DFT results

Q: What does SevenNet-l3i5+D3(BJ) (machine-learned potential) give for AgGa4AlS8 [P-42m] (cell parameters taken from AgGa4AlSe8)?
A: The min. optical phonon freq. at Γ (imag. as negative) is 45.55 cm-1.

Task: estimate the r2SCAN result for Ca3Sc2O6 [I4/mmm] (P = 6 GPa).
Answer: min. optical phonon freq. at Γ (imag. as negative) -100.6 cm-1, mean clamped-ion dielectric constant 3.815, long-wavelength refractive index n_∞ averaged over polarisation directions 1.953 and birefringence (n_e − n_o) -0.001